DFT results

At the r2SCAN meta-GGA level, MnBa$_5$N$_5$ (space group C2/m, #12) shows a field gradient Vzz (Mn) of 5.87 ×10²¹ V/m², a field gradient's asymmetry (Mn) of 0.42, a quadrupole coupling size (Mn) of 46.9 MHz and a highest NQR line (Mn) of 13.6 MHz.